With r2SCAN+rVV10 shifted to the HSE06 gap, we obtain for C2H6AuO2PS2 (space group P-1) a principal refractive index at 589 nm (axis close to the bc-plane normal) of 1.91, a refractive index at 589 nm for light polarized at 18° to b of 1.98 and a n(589 nm) at 5° from c of 2.26.
Calculations on Na2MnS3 (space group C2/m, No. 12) with r2SCAN shifted to the HSE06 gap yield an index of refraction for b-polarized light (589 nm) of 3.18, a principal refractive index at 589 nm (axis close to the bc-plane normal) of 2.72 and a n(589 nm) at 9° from c of 2.83.